Calculated properties

DFT-r2SCAN predicts that TcIn22Sc8MgS48 (No. 146) (remark: the magnetic order is undecided) has a maximum local magnetic moment of 1.99 Bohr magnetons, a volume magnetization μ0M of 0.02 T and an E(lowest non-FM order) − E(FM) of 0.0 meV per magnetic atom. DFT-r2SCAN predicts that NpCuSe2 (No. 14) has a maximum local magnetic moment of 3.75 Bohr magnetons, a volume magnetization μ0M of 0.52 T and an E(lowest non-FM order) − E(FM) of 4 meV per magnetic atom. r²SCAN+U gives IrTiMnO6 (No. 149) a maximum local magnetic moment of 3.64 Bohr magnetons, a volume magnetization μ0M of 0.25 T, a magnitude of the spin polarisation P at the Fermi energy of 100 % and an E(lowest non-FM order) − E(FM) of 40 meV per magnetic atom. DFT-r2SCAN predicts that VTi2Ge2 (No. 127) has a maximum local magnetic moment of 1.06 Bohr magnetons, a volume magnetization μ0M of 0.00 T, a magnitude of the spin polarisation P at the Fermi energy of 0.00 % and an E(lowest non-FM order) − E(FM) of -14 meV per magnetic atom. r²SCAN+rVV10 predicts that VIr2O7 (No. 14) (remark: the magnetic order is undecided) has a maximum local magnetic moment of 0.56 Bohr magnetons, a volume magnetization μ0M of 0.00 T, a magnitude of the spin polarisation P at the Fermi energy of 0.00 % and an E(lowest non-FM order) − E(FM) of -3 meV per magnetic atom. DFT-r2SCAN predicts that AuPd8Sr7F48 (No. 2) (remark: the magnetic order is undecided) has a maximum local magnetic moment of 0.54 Bohr magnetons and a volume magnetization μ0M of 0.01 T. DFT-r2SCAN predicts that SnTi3N (No. 221) has a maximum local magnetic moment of 0.58 Bohr magnetons, a volume magnetization μ0M of 0.45 T, a magnitude of the spin polarisation P at the Fermi energy of 30 % and an E(lowest non-FM order) − E(FM) of 14 meV per magnetic atom. r²SCAN+U gives NiTeO4 (P2/c) a maximum local magnetic moment of 1.71 Bohr magnetons, a volume magnetization μ0M of 0.00 T and an E(lowest non-FM order) − E(FM) of -9 meV per magnetic atom.